Simulation summary

When rhombohedral LaNi2Cu (R-3m) is calculated with r²SCAN, the bulk modulus is 114 GPa.